DFT results

Q: What does PET-MAD-S 1.6+D3(BJ) (machine-learned potential) give for SrPb2V2O8 (R-3m)?
A: The unit cell volume (hexagonal axes) is 554.7 Å³ and the number of formula units Z is 3.

Q: What does GGA-PBEsol give for SnAl2 (Fm-3m, #225)?
A: The unit cell volume (12 atoms) is 289.1 Å³.

Q: What does LDA give for AlGaIn3N5 (R3m, #160)?
A: The unit cell volume (hexagonal axes, 30 atoms) is 398.7 Å³.

Q: What does EAM (force field) give for Au2Pd4PtNi (I4/mmm, #139)?
A: The unit cell volume (Z = 2) is 237.7 Å³.